First-principles data

With Boltzmann equation in the hybrid HSE06, with Sn's mass set to 47.9, we obtain for Ga₄SnO₈ in C2/m (temperature: 300, mass of: Sn, mass: 47.9) a ⟨κl⟩ (300 K, BTE, HSE06, one element assigned a different mass) of 13.16 W m-1 K-1, a κL along the highest-κL direction with one element's mass modified (BTE, HSE06, 300 K) of 19.16 W m-1 K-1, a smallest principal value of the HSE06 BTE lattice thermal conductivity tensor at room temperature with the mass of one element artificially altered of 8.82 W m-1 K-1, a lattice thermal conductivity anisotropy ratio κ_max/κ_min at room temperature (BTE, HSE06, one element's mass changed) of 2.17, an average κL without isotope scattering at room temperature (HSE06 BTE, one element's mass modified) of 13.27 W m-1 K-1 and a mean frequency-normalised phonon broadening at room temperature from HSE06 Boltzmann transport with one element's atomic mass artificially changed of 1.42 %.
With r2SCAN, we obtain for Sr₂PdCu₆Si in R3̄m a mean Bader charge on strontium atoms of 1.40 e, a mean Bader charge on palladium atoms of -0.86 e, a mean Bader charge on copper atoms of -0.31 e and a mean Bader charge on silicon atoms of -0.06 e.
With r2SCAN, we obtain for Ca₃OSe₂ in C2/c a modulus of elasticity in shear of 28.7 GPa, a Young's modulus (Y) of 72.7 GPa, a Poisson ratio of 0.27, a density ρ of 3.48 g/cc, an incompressibility K of 49.9 GPa and a universal anisotropy index (5G_V/GR + KV/KR − 6) of 0.47.
Calculations on PdGa₄ in P4̄2₁c with r2SCAN yield a volume per atom of 17.0 A^3/atom.
With PBEsol, we obtain for La₂Ir₂RuNi in C2/m an energy relative to the composition-weighted average of La₂Ru₃Ni and La₂Ir₃Ni in their R3̄m forms of 4.584 meV per atom.
With r2SCAN+U, we obtain for Ba₃CoSb₂O₉ in P3̄m1 a CBM effective mass of 0.25 m_e.
With HSE06 + SOC, we obtain for electrons in Sr3P4O13 in P-1 a thermopower at 900 K for a doping level of 1e+18 cm⁻³ of -543 μV K⁻¹, a thermopower at 900 K for a doping level of 1e+19 cm⁻³ of -346 μV K⁻¹ and a thermopower at 900 K for a doping level of 1e+20 cm⁻³ of -163 μV K⁻¹.
Calculations on Ni4Zn5 in I4/mmm with r2SCAN yield an Im ε_inter at ħω = 3 eV of 11 and an Im ε_inter at ħω = 5 eV of 9.3.
With r2SCAN+rVV10 with HSE06 band edges, we obtain for Fm-3m TaC(100) on Fm-3m KH(100) (remark: this method failed a lab check: a barrier's change between two metals on one substrate) an electron Schottky barrier of 1.29 eV and a hole Schottky barrier of 3.22 eV.
Calculations on holes in HgCd3S4 in Pmn21 with r2SCAN + SOC yield a thermopower at room temperature for a doping level of 1e+18 cm⁻³ of 570 μV K⁻¹, a thermopower at room temperature for a doping level of 1e+19 cm⁻³ of 373 μV K⁻¹, a thermopower at room temperature for a doping level of 1e+20 cm⁻³ of 190 μV K⁻¹ and a thermopower at room temperature for a doping level of 1e+21 cm⁻³ of 65 μV K⁻¹.
Calculations on Ti₃Co₃Ge₂Si in P6̄2m with PET-OMat-S (machine-learned potential) yield a wavenumber of the lowest-lying optical phonon at the Brillouin zone centre (negative if imaginary) of 40.56 cm-1.
With rVV10, we obtain for γ′-Ni₃Al in Pm3̄m a G_iso of 86.1 GPa, a polycrystalline elastic modulus E of 223 GPa, an isotropic Poisson's ratio of 0.295, a C11 of 244 GPa, a C12 of 151 GPa and a C13 of 151 GPa. Experiment gives it a shear modulus of 77.3 GPa (L1_2), a Young's modulus of 200 GPa (L1_2, 298 K), a Poisson's ratio of 0.305 (polycrystal, 298 K), a C11 of 230 GPa and a C12 of 148.6 GPa (cubic, single crystal).